Simulation summary

Ca₄PtZn (C2/c)
functional: r2SCAN meta-GGA
field gradient Vzz (Zn): 1.04 ×10²¹ V/m²
field gradient's asymmetry (Zn): 0.20
quadrupole coupling size (Zn): 3.06 MHz
highest NQR line (Zn): 0.910 MHz

Ba2Ag2Al3 (C2/m)
functional: r2SCAN meta-GGA
elastic constant (C46): 0.7 GPa

Ba₂Ir₂CuRhB₄ (C222)
functional: r²SCAN+rVV10
calculated band gap: 0.00 eV

Mg₄SnSe₆ (Cc), antisite Se on the Sn sublattice
functional: r²SCAN+rVV10 with HSE06 band edges
zero phonon line (electron capture at charge +2): 1.44 eV
relaxation energy (electron capture at charge +2): 0.58 eV
mean phonon energy (electron capture at charge +2): 17 meV
classical barrier to nonradiative capture (electron capture at charge +2): 0.32 eV
emission peak if radiative (electron capture at charge +2): 0.86 eV
emission width at 300 K (electron capture at charge +2): 0.42 eV

amorphous Si60B40 oxide
functional: r²SCAN+rVV10
remark: a learned potential made the glass
longitudinal speed of sound: 4.97 km/s
transverse speed of sound: 2.92 km/s

Y₃Cu₄Sn₂Si₂ (Immm)
functional: r2SCAN meta-GGA
volume: 18.6 Å³ per atom

Ti3Co2Cu (P-3m1)
functional: HSE06 hybrid DFT
remark: doubtful
density of states within about 0.2 eV of the Fermi level: 0.327 states/eV per atom
spin polarisation near the Fermi level: 49.51 %
largest spin moment on one atom: 1.775 μB

PrRh₃B₂ (P6/mmm)
functional: r2SCAN meta-GGA
resistivity times mean free path along worst axis: 22.4 ×10⁻¹⁶ Ω m²